Computed values

| Crystal | Symmetry | Theory | Result |
|---|---|---|---|
| orthorhombic CeGe₂InLa | Cmmm | DFT-PBEsol | volume of the unit cell (20 atoms) 486.0 Å³; volume per atom 24.30 Å³ |
| tetragonal BrClCu₂ | P4̄m2 | DFT (r2SCAN) | volume of the unit cell 83.44 Å³; number of formula units Z 1 |
| orthorhombic Mn₂O₇Rb₂Sb₂ | Imm2 | PBE+U | volume of the unit cell 591.5 Å³; number of formula units Z 2; volume per atom 22.75 Å³ |
| rhombohedral Al₂Be₃Ni | R3̄m | DFT (r2SCAN) | volume of the unit cell (hexagonal axes) 186.5 Å³; number of atoms in the cell 18 |